Calculated properties

V₄CP₂N (space group P-3m1), neutral antisite N on the P sublattice (N_{P}), 32-atom supercell | r²SCAN+rVV10 | density of states within about 0.4 eV of the Fermi energy 0.593 states/eV per atom